Calculated properties

Within r2SCAN, CuPt6Ni [P4/mmm, #123] is found to have an abs(m_spin) on Ni (SOC) of 1.03 μB.
Within r²SCAN+U, FeBiSr2O6 [I4/m, #87] is found to have an abs(m_spin) on Fe (SOC) of 3.94 μB.
Within r2SCAN, Cs3Te2OF10 [I4/mmm, #139] is found to have an abs(m_spin) on O (SOC) of 0.19 μB.
Within r2SCAN, Ti3Sn [Pm-3m] is found to have an abs(m_spin) on Ti (SOC) of 1.07 μB and a net spin magnetic moment including spin–orbit interaction of 3.99 μB per formula unit.
UBe2CsCl8 [R-3, #148] was studied in r²SCAN+U, where its abs(m_spin) on U (SOC) equals 2.63 μB and its net spin magnetic moment including spin–orbit interaction equals 2.90 μB per formula unit.
PuPS4 [P-1, #2] was studied in r²SCAN+rVV10, where its abs(m_spin) on Pu (SOC) equals 4.56 μB and its net spin magnetic moment including spin–orbit interaction equals 4.85 μB per formula unit.
IrRh2Fe2Y2B4 [Fmmm, #69] was studied in r2SCAN, where its abs(m_spin) on Fe (SOC) equals 0.32 μB.
AuMnCs2Se4 [Amm2, #38] was studied in r²SCAN+rVV10, where its abs(m_spin) on Mn (SOC) equals 3.71 μB.
NpCu2Ra2S5 [C2/m, #12] was studied in r2SCAN, where its abs(m_spin) on Np (SOC) equals 2.84 μB.
Within r2SCAN, Co4NbTa [F-43m, #216] is found to have an abs(m_spin) on Ta (SOC) of 0.16 μB, an abs(m_spin) on Nb (SOC) of 0.36 μB, an abs(m_spin) on Co (SOC) of 1.56 μB and a net spin magnetic moment including spin–orbit interaction of 6.46 μB per formula unit.
PuLiI4 [P2/m, #10] was studied in r²SCAN+rVV10, where its abs(m_spin) on Pu (SOC) equals 4.73 μB.
Fe2V3SbP6O24 [P1, #1] was studied in r²SCAN+U, where its abs(m_spin) on Fe (SOC) equals 3.50 μB, its abs(m_spin) on V (SOC) equals 1.51 μB and its net spin magnetic moment including spin–orbit interaction equals 2.00 μB per formula unit.
Within r²SCAN+rVV10, SnPu2Cl8 [C2/m, #12] is found to have an abs(m_spin) on Pu (SOC) of 4.54 μB.
TaUSrO6 [P-31c, #163] was studied in r²SCAN+U, where its abs(m_spin) on U (SOC) equals 0.83 μB and its net spin magnetic moment including spin–orbit interaction equals 0.93 μB per formula unit.
RuZnSbO6 [P4_2nm, #102] was studied in r2SCAN, where its abs(m_spin) on Ru (SOC) equals 1.53 μB.
Pu3PbRb3Se8 [R-3m, #166] was studied in r²SCAN+rVV10, where its abs(m_spin) on Pu (SOC) equals 4.21 μB and its net spin magnetic moment including spin–orbit interaction equals 12.58 μB per formula unit.
Y2TaCo2 [Immm] was studied in r2SCAN, where its abs(m_spin) on Co (SOC) equals 0.74 μB.
Within r²SCAN+U, Pu2SrRb2O7 [Aem2, #39] is found to have an abs(m_spin) on Pu (SOC) of 2.47 μB.
PbCu2Se2O6Br2 [Cmcm, #63] was studied in r²SCAN+U, where its abs(m_spin) on Cu (SOC) equals 0.71 μB.
Bi2ZnCrO6 [P1] was studied in r²SCAN+U, where its abs(m_spin) on Cr (SOC) equals 1.65 μB and its net spin magnetic moment including spin–orbit interaction equals 1.99 μB per formula unit.
Within r²SCAN+U, MoWCrO6 [P-31c, #163] is found to have an abs(m_spin) on Cr (SOC) of 2.44 μB, an abs(m_spin) on Mo (SOC) of 1.79 μB and a net spin magnetic moment including spin–orbit interaction of 5.99 μB per formula unit.
PaLa3Cs4S8 [R-3m, #166] was studied in r²SCAN+rVV10, where its abs(m_spin) on Pa (SOC) equals 0.97 μB.
IrK3Rb2O6 [C2/m, #12] was studied in r2SCAN, where its abs(m_spin) on Ir (SOC) equals 0.68 μB.
C8H16HgMnN12S8 [I-4, #82] was studied in r²SCAN+rVV10, where its abs(m_spin) on Mn (SOC) equals 3.92 μB and its net spin magnetic moment including spin–orbit interaction equals 5.00 μB per formula unit.
InGeIrO6 [P-31c, #163] was studied in r2SCAN, where its abs(m_spin) on Ir (SOC) equals 0.67 μB.
AmBeKF6 [P2_1/m, #11] was studied in r2SCAN, where its abs(m_spin) on Am (SOC) equals 5.29 μB.
Within r2SCAN, IrCoCrV [Pmmm, #47] is found to have an abs(m_spin) on Cr (SOC) of 2.56 μB and an abs(m_spin) on Co (SOC) of 1.45 μB.
Within r²SCAN+rVV10, Ta2VTe6 [C2/m] is found to have an abs(m_spin) on V (SOC) of 2.13 μB.
CsCrVI6 [P312] was studied in r²SCAN+U+rVV10, where its abs(m_spin) on Cr (SOC) equals 3.25 μB, its abs(m_spin) on V (SOC) equals 2.65 μB and its net spin magnetic moment including spin–orbit interaction equals 6.02 μB per formula unit.
GdSb2O4I [P4/mmm] was studied in r2SCAN, where its abs(m_spin) on Gd (SOC) equals 6.86 μB.
Within r2SCAN, EuRhTeO6 [P-31c] is found to have an abs(m_spin) on Eu (SOC) of 6.11 μB and a net spin magnetic moment including spin–orbit interaction of 5.98 μB per formula unit.
MnHg3S4 [Pmn2_1, #31] was studied in r²SCAN+rVV10, where its abs(m_spin) on Mn (SOC) equals 4.14 μB.